Simulation summary

We ran HISS on Au2In (Cmc21) (remark: doubtful: it relaxed to a cell whose proportions differ from the given one's by over 8%) and found that its cell volume per atom is 19.6 Å^3/atom. We ran GFN1-xTB (tight binding) on CuAu-ordered GaAs0.5P0.5 and found that its cell volume per atom is 23.2 Å^3/atom. When La3Ge6N11 (P4bm) is calculated with r2SCAN meta-GGA, the cell volume per atom is 14.2 Å^3/atom. We ran r2SCAN meta-GGA on TiV2C2 (R-3m) and found that its cell volume per atom is 10.6 Å^3/atom.